Calculated properties

crystal, symmetry, case, method, remark, formation enthalpy [eV]
zircon-type CrLuO₄, -, "neutral Lu vacancy, 36-atom cell, μ_i = μ_i(pure element)", PBEsol, -, 7.4
Sc-Ir-Ga compound Sc₃Ir₂Ga₃, P31m, "neutral Ir antisite on the Ga site, 24-atom cell, μ_i = μ_i(pure element)", PBEsol, -, 0.4
Pt₂SSe₃, -, "neutral Se vacancy (site 6 of 6) in a sheet, 36-atom cell, μ_i = μ_i(pure element)", LDA, doubtful: it includes the strain energy of another functional's geometry, 2.2
Ba₂PbHfO₆ (barium lead hafnium oxide), R3̄, "neutral O vacancy, O-rich conditions", r2SCAN, -, 3.1
AsGa₄N₂P, Cm, "neutral native As interstitial, 32-atom cell, μ_i = μ_i(pure element)", PET-MAD-S 1.6 (machine-learned potential), -, 2.7
SnV4O12, C2, "neutral O vacancy, site 4c at 0.17 0.68 0.46, O-rich", r2SCAN, -, 2.2
Lu2TiO5, C2/c, "neutral O vacancy (site 2 of 3), 32-atom cell, from the pure elements", r2SCAN, -, 6.6
Sr2Pt4CuAl3, P-4m2, "neutral Al vacancy (4-fold site), 30-atom cell, from the pure elements", MS0, doubtful: it includes the strain energy of another functional's geometry, 2.2
Sc2PtSi, Amm2, "neutral Pt vacancy, Pt-rich", r2SCAN, -, 3.0
PdAgF4, P21/c, "neutral Pd-on-Ag antisite, 24-atom cell, from the pure elements", HSE06, doubtful: it includes the strain energy of another functional's geometry, -0.1
Ba-Au-Ga-Al compound Ba₂AuGa₃Al₄, P4̄m2, "neutral Al antisite on the Ga site (4-fold site), 30-atom cell, μ_i = μ_i(pure element)", HSE06, doubtful: it includes the strain energy of another functional's geometry, 0.2
In6AlSb7, Imm2, "neutral Al interstitial, 28-atom cell, from the pure elements", PBEsol, doubtful, 1.8
triclinic CaO₅Si₂, -, "neutral O vacancy, 2i site at (0.07, 0.2, 0.39), O-rich conditions", r2SCAN, -, 5.9
BaCaRu₂O₈ (barium calcium ruthenium oxide), R3̄, "neutral O vacancy (3-fold site), 36-atom cell, μ_i = μ_i(pure element)", PBEsol, doubtful, 2.2
Mo-Pt-Ag-Al compound Mo₁₂PtAg₂Al, P2/m, "neutral Mo antisite on the Ag site (site 2 of 2), 32-atom cell, μ_i = μ_i(pure element)", BEEF-vdW, doubtful: it includes the strain energy of another functional's geometry, -1.5
Sc-Rh-Au compound Sc₃RhAu₂, P4/mmm, "neutral Sc vacancy (next to 4 Au, 4 Rh and 6 Sc), 24-atom cell, μ_i = μ_i(pure element)", HSE06, doubtful: it includes the strain energy of another functional's geometry, 3.1
LaZrN₂ (lanthanum zirconium nitride), R3̄m, "neutral N vacancy, N-rich conditions", r2SCAN, -, 3.8
Ti₂PdSi₂ (titanium palladium silicide), P4/mbm, "neutral Si antisite on the Ti site, 30-atom cell, μ_i = μ_i(pure element)", OFR2, doubtful: it includes the strain energy of another functional's geometry, 3.1
AgCuS₆ (silver copper sulfide), P1̄, "neutral Ag antisite on the Cu site, 32-atom cell, μ_i = μ_i(pure element)", r2SCAN+D3(BJ), -, 0.4
cadmium selenide, R3m, "neutral Se vacancy (site 3 of 3), 42-site supercell, μ_Cd at the Cd-rich limit", HSE06, doubtful: it includes the strain energy of another functional's geometry, 1.7
Zn-Ga-Al compound Zn₂Ga₃Al₆, R3̄m, "neutral Zn vacancy, 44-atom cell, μ_i = μ_i(pure element)", r2SCAN, -, 0.4
GeSi₃Sn₄, Amm2, "neutral Sn vacancy (next to 2 Si and 2 Sn), 32-atom cell, μ_i = μ_i(pure element)", r2SCAN, -, 2.7
La₂AgIr₃Ge₄ (lanthanum silver iridium germanide), C222, "neutral Ge antisite on the Ir site (4-fold site), 30-atom cell, μ_i = μ_i(pure element)", PBEsol, -, -0.1
Cu₅ZnO₈ (copper zinc oxide), F4̄3m, "neutral O vacancy (next to 4 Cu), 28-atom cell, μ_i = μ_i(pure element)", N12, doubtful: it includes the strain energy of another functional's geometry, 0.2